First-principles data

Zn$_{2}$Ni$_{3}$Mg [P4/mmm, #123]
functional: r²SCAN
size of the Zn NMR quadrupolar coupling C$_{Q}$: 2.74 MHz
highest Zn NQR frequency: 0.822 MHz

MgZr6Sn [P-6m2]
functional: r²SCAN
K$_{0}$: 95 GPa

AlLiO<sub>8</sub>Se<sub>2</sub> [C2/m, #12]
functional: r2SCAN + SOC
energy separation of the spin-split valence bands: 0.00 meV
valence-band linear Rashba/Dresselhaus spin-splitting coefficient: 0.00 eV Å
spin splitting Δ$_{CB}$: 0.00 meV
SOC-induced spin-splitting parameter α (conduction band): 0.00 eV Å

MgAg$_{2}$F$_{8}$ [P2$_{1}$/c, #14]
functional: r²SCAN
E$_{f}$: -1.9 eV atom⁻¹

Pd$_{2}$NiSc$_{3}$ [P-3m1, #164]
functional: r²SCAN
hyperbolic window width: 0.00 eV
interband ε$_{2}$ averaged over 800–2500 nm: 9.6

PtGe$_{2}$ [Fm-3m, #225]
functional: HSE12s+SOC
N(E) within ~0.2 eV of E$_{F}$: 0.288 states/eV per atom
average Fermi velocity: 8.243 10⁵ m/s

LiF$_{2}$ [P-1, #2]
functional: mTASK
calculated band gap E$_{g}$: 3.4 eV

SnTi$_{2}$O$_{6}$ [P-31m, #162]
functional: MPB, on r2SCAN with the gap of HSE06
short-wavelength limit of anomalous group-velocity dispersion in a waveguide: 643 nm

Sc6GeAs2Se3 [C2/m]
functional: r²SCAN
elastic modulus c$_{46}$: -7.5 GPa

NbCrBa$_{2}$O$_{6}$ [Fm-3m, #225]
functional: r2SCAN+U
modulus of rigidity (G): 110 GPa
elastic modulus: 271 GPa
ν: 0.23
D$_{calc}$: 6.54 g cm⁻³
modulus of hydrostatic compression: 170 GPa
universal anisotropic index: 0.01

MoPb$_{2}$RbF$_{8}$ [P2/m, #10]
functional: r2SCAN+U shifted to the HSE06 gap
zero-frequency electronic refractive index: 1.73
electronic dielectric constant: 3.00
n(589 nm): 1.77
static electronic birefringence: 0.043
double refraction for 589 nm light: 0.045
Abbe number V$_{d}$: 29

Sc$_{5}$CS$_{5}$ [C2/m, #12]
functional: r²SCAN
elastic modulus c$_{11}$: 198 GPa
elastic modulus c$_{12}$: 42.0 GPa
elastic modulus c$_{13}$: 50.0 GPa
elastic modulus c$_{22}$: 228 GPa
elastic modulus c$_{23}$: 38.1 GPa
elastic modulus c$_{33}$: 195 GPa

AgCu$_{2}$Pd$_{3}$ [P4/mmm, #123]
functional: r²SCAN
superconducting critical temperature T$_{c}$ at μ* = 0.10: 0.00 K
superconducting critical temperature T$_{c}$ at μ* = 0.16: 0.00 K

hexagonal ZnRbF$_{3}$
functional: r²SCAN
average phonon frequency of the Rb atoms: 93 cm^-1
average phonon frequency of the Zn atoms: 193 cm^-1
average phonon frequency of the F atoms: 251 cm^-1

Rb$_{6}$SbTe$_{5}$O$_{11}$F$_{7}$ [P-1, #2]
functional: r2SCAN+rVV10
E$_{f}$: -2.0 eV atom⁻¹

Ga$_{3}$Mn$_{4}$V [P4/mmm, #123]
functional: r²SCAN
μ_V: -1.96 μB

Si2Se3S [Cm]
functional: r2SCAN and r2SCAN+rVV10
remark: signs depend on the cell's orientation
linear EO (Pockels) coefficient r$_{21}$: 0.02 pm/V
linear EO (Pockels) coefficient r$_{23}$: -0.01 pm/V
linear EO (Pockels) coefficient r$_{33}$: -0.01 pm/V
linear EO (Pockels) coefficient r$_{31}$: -0.01 pm/V

BiAlO$_{3}$ (11-20) with a TiAl (101) overlayer
functional: r2SCAN+rVV10
closest atomic contact across the interface: 1.81 angstrom

2H-MoS$_{2}$, Si-for-Mo substitution
functional: HSE06
zero-phonon line (ZPL) for hole capture at q = -2: 0.84 eV
lattice reorganization energy λ (h⁺ capture, initial q = -2): 0.06 eV
emission peak energy for radiative hole capture in charge state -2: 0.78 eV
emission bandwidth at 300 K for hole capture by a center of charge -2: 0.13 eV

SrV$_{3}$B$_{4}$O$_{12}$ [P1, #1]
functional: r2SCAN+U
modulus of rigidity (G): 66.7 GPa
elastic modulus: 176 GPa
ν: 0.32
D$_{calc}$: 3.90 g cm⁻³
modulus of hydrostatic compression: 151 GPa
universal anisotropic index: 1.5

ZnSr$_{2}$SbP [Cmc2$_{1}$, #36]
functional: HSE06
calculated band gap E$_{g}$: 0.7 eV

VBaS$_{3}$ [Cc, #9]
functional: r²SCAN
ΔE$_{hull}$: 6 meV atom⁻¹
cohesive energy of the solid: 4.78 eV atom⁻¹
D$_{calc}$: 3.98 g cm⁻³
measured: VBaS3 (hexagonal, P63/mmc): density = 4.28 g/cm³ (X-ray diffraction)

VNbTaN$_{3}$ [P3m1, #156], ε$_{biax}$ = +1.5% in the (0001) plane, all other strains zero
functional: HSE06
N(E) within ~0.2 eV of E$_{F}$: 0.031 states/eV per atom

IrCuLa$_{2}$O$_{6}$ [P2$_{1}$/m, #11]
functional: r2SCAN+U
N(E$_{F}$) with SOC: 0.17 per eV per atom